Calculated properties

Ca₂TiNbN₄ (space group P2/m) by DFT-r2SCAN => CIE 1976 lightness 62, a* (CIELAB colour) -5, CIE 1976 b* coordinate -4, CIELAB chroma C* 7